DFT results

formula; symmetry; theory; vibrational free energy F_vib at T = 50 K [meV atom⁻¹]; vibrational free energy F_vib at T = 100 K [meV atom⁻¹]; vibrational free energy F_vib at T = 200 K [meV atom⁻¹]; vibrational free energy F_vib at T = 298 K [meV atom⁻¹]; vibrational free energy F_vib at T = 600 K [meV atom⁻¹]; vibrational free energy F_vib at T = 1000 K [meV atom⁻¹]
V2Ga2O7; C2/c, No. 15; r2SCAN+U; 72; 70; 62; 46; -36; -201
rock-salt MgS; Fm-3m; r²SCAN; 42; 41; 29; 8; -99; -299
SrAl2SiO3N2; P212121; r²SCAN; 89; 88; 81; 68; -4; -150
MgSnBi2; I-42d; r2SCAN+rVV10; 20; 11; -20; -63; -237; -529
LiCs2AsO4; Cmc21, No. 36; r²SCAN; 57; 53; 35; 10; -105; -314
ditungsten nitride; P63/mmc, No. 194; r²SCAN; 53; 51; 38; 17; -86; -280